orthorhombic AlFe2Os [No. 74] / DFT-r2SCAN / self-consistent r2SCAN anisotropy field 2.5 T / self-consistent magnetic hardness factor κ at the r2SCAN level 0.98 / self-consistent r2SCAN energy-product limit 351 kJ/m³ / magnetization μ_0M (r2SCAN) 1.33 T